Computed values

Ag2HgSnTeS3 (space group Cm)
functional: r2SCAN
volume: 27 Å³/atom

Ho4O4S3 (space group Amm2)
functional: r2SCAN+rVV10
remark: 4f moments left out
net moment: 0.0 μB/atom

Ba8Au3Zn (space group R-3m)
functional: r2SCAN+rVV10
plasma frequency: 2.44 eV
rms Fermi velocity: 3.35 ×10⁵ m/s
resistivity times mean free path: 29.3 ×10⁻¹⁶ Ω m²
lowest plasma frequency: 2.29 eV
highest plasma frequency: 2.51 eV
resistivity times mean free path along best axis: 27.2 ×10⁻¹⁶ Ω m²

K2Pt(NO2)4Br2 (space group P21/c)
functional: r2SCAN
nearest neighbours (N–O): 1.22 Å
nearest neighbours (Pt–N): 2.10 Å
nearest neighbours (Pt–Br): 2.48 Å
nearest neighbours (K–O): 2.78 Å